We ran r2SCAN on HfCu8In3 [R3m] and found that its ΔHf is -0.1 eV atom⁻¹.
We ran r2SCAN on CuPdO2 [Pmmm] and found that its ΔHf is -0.7 eV atom⁻¹.
When ScGe3 [Cmcm] is calculated with SOGGA (remark: doubtful: it includes the strain energy of another functional's geometry), the ΔHf is -0.5 eV atom⁻¹.
We ran r2SCAN on LaScPt2 [Amm2] and found that its ΔHf is -1.2 eV atom⁻¹.
We ran r2SCAN on La6Ga5Al [Immm] and found that its ΔHf is -0.6 eV atom⁻¹.
We ran r2SCAN on Pb3Zn3S4Te2 [P3m1] and found that its ΔHf is -0.5 eV atom⁻¹.
We ran r2SCAN+rVV10 on Fr2LiYbCl6 [Fm-3m] and found that its ΔHf is -2.4 eV atom⁻¹.
We ran r2SCAN on Ac3S4 [I-43d] and found that its ΔHf is -2.4 eV atom⁻¹.
We ran r2SCAN on Li2Ti3O6 [Fddd] and found that its ΔHf is -3.0 eV atom⁻¹.
When Cu4Zr2Te5S [Cm] is calculated with PBEsol, the ΔHf is -0.6 eV atom⁻¹.
When YInGaAlP4 [Pm] is calculated with HSE06 (remark: doubtful: it includes the strain energy of another functional's geometry), the ΔHf is -0.6 eV atom⁻¹.
When K2Cu2ThS4 [C2/m] is calculated with r2SCAN+rVV10, the ΔHf is -1.4 eV atom⁻¹.
When PdPtAu2 [R3m] is calculated with r2SCAN, the ΔHf is 0.0 eV atom⁻¹.
When Sr2Ca3Pd2 [C2/m] is calculated with r2SCAN, the ΔHf is -0.4 eV atom⁻¹.
When Cr2MnFeN [P4/mmm] is calculated with r2SCAN, the ΔHf is -0.2 eV atom⁻¹.
When Fe14CoSi [Cmmm] is calculated with r2SCAN, the ΔHf is -0.1 eV atom⁻¹.
When MgZnCd3Te5 [P1] is calculated with LDA (remark: doubtful: it includes the strain energy of another functional's geometry), the ΔHf is -0.5 eV atom⁻¹.
We ran PBEsol on vacancy-ordered double perovskite Rb2SnCl6 [Fm-3m] and found that its ΔHf is -1.5 eV atom⁻¹. In experiments on it, the formation enthalpy is -1529 kJ/mol (single crystal, 298 K).
We ran r2SCAN+rVV10 on K8Pb3CdCl16 [C2/m] and found that its ΔHf is -1.9 eV atom⁻¹.
When NH4CdPO4·H2O [Pnma] is calculated with r2SCAN+rVV10, the ΔHf is -1.3 eV atom⁻¹.
When Sc5CoCu2 [Pbam] is calculated with r2SCAN, the ΔHf is -0.2 eV atom⁻¹.
We ran LDA on NbVRu4Zn2 [P4/mmm] ((1,1) superlattice) (remark: doubtful: it includes the strain energy of another functional's geometry) and found that its ΔHf is -0.2 eV atom⁻¹.
When Sr2CuNiCoFeN4 [P2] is calculated with r2SCAN, the ΔHf is -0.3 eV atom⁻¹.
We ran r2SCAN+U on Rb2Tl3PuO6 [C2/m] and found that its ΔHf is -1.7 eV atom⁻¹.
We ran r2SCAN on Ba3Ag9Ga2 [Immm] and found that its ΔHf is -0.2 eV atom⁻¹.
We ran r2SCAN on Hf4C2AsTe [P-6m2] and found that its ΔHf is -1.1 eV atom⁻¹.
When Y2Ni2Sn [Immm] is calculated with r2SCAN+rVV10, the ΔHf is -0.6 eV atom⁻¹.
We ran r2SCAN+rVV10 on Al5Se8 [F-43m] and found that its ΔHf is -0.9 eV atom⁻¹.
When Rb3Cd2ZnF9 [P-3m1] is calculated with r2SCAN, the ΔHf is -2.8 eV atom⁻¹.
When Ti3Pd2 [I4/mmm] is calculated with r2SCAN, the ΔHf is -0.5 eV atom⁻¹.
When KHg2PdBr8 [P-1] is calculated with r2SCAN+rVV10, the ΔHf is -0.7 eV atom⁻¹.
When TiCoCu [Cmcm] is calculated with r2SCAN, the ΔHf is -0.1 eV atom⁻¹.